First-principles data

Q: What does PBEsol+DMFT give for WNi3 [P4/mmm]?
A: The electronic specific heat coefficient Cel/T is 20.308 mJ/(mol K²).

Q: What does DFT-r2SCAN give for CaHfTiIr2 [I-4m2]?
A: The energy above the hull (EAH) is 30 meV per atom, the cohesion energy is 6.27 eV per atom, the electronic density of states at the Fermi level N(EF) is 0.74 per eV per atom, the unenhanced Sommerfeld coefficient γ is 8.75 mJ/(mol K²), the mass density is 10.44 g/cm3 and the formation energy per atom including spin-orbit coupling is -0.794 eV per atom.

Q: What does DFT-r2SCAN give for Eu3Rh [Pnma]?
A: The energy above the hull (EAH) is 0.0 meV per atom, the cohesion energy is 3.33 eV per atom, the electronic density of states at the Fermi level N(EF) is 0.91 per eV per atom, the unenhanced Sommerfeld coefficient γ is 8.56 mJ/(mol K²) and the mass density is 7.52 g/cm3.

Q: What does PBEsol+DMFT give for ZrTi [P-6m2] ((1+1) SL)?
A: The electronic specific heat coefficient Cel/T is 5.590 mJ/(mol K²).